Calculated properties

Calculations on the 121Sb Mössbauer spectrum of hexagonal Ru1 Sb3 Zr5 in P6$_{3}$/mcm with r2SCAN yield an isomer shift (IS) at the Sb site relative to InSb of 1.71 mm/s, a Sb quadrupole interaction eQV_zz of -2.91 mm/s, an EFG V$_{zz}$ (Sb) of 6.65 ×10²¹ V/m² and an asymmetry parameter of the electric field gradient at Sb of 0.78. With r2SCAN, we obtain for NiPdPt2 in P4/mmm a density of states at the Fermi level with spin-orbit coupling of 1.29 per eV per atom. Calculations on calcium metaborate(I) (ISPIN = 1) with HSE06 yield a theoretical minimum direct energy gap of 7.20 eV and a D$_{calc}$ of 2.67 g/cm³. In experiments on CaB2O4 (orthorhombic, Pbcn), the density is 2.7 g/cm³. With r2SCAN+U, we obtain for monoclinic SrNi$_{2}$(PO$_{4}$)$_{2}$·2H$_{2}$O in C2/m a mean Bader effective charge Q$_{B}$ of Sr of 1.71 e, a mean Bader effective charge Q$_{B}$ of Ni of 1.40 e, a mean Bader effective charge Q$_{B}$ of H of 0.65 e, a mean Bader effective charge Q$_{B}$ of P of 3.87 e and a mean Bader effective charge Q$_{B}$ of O of -1.48 e.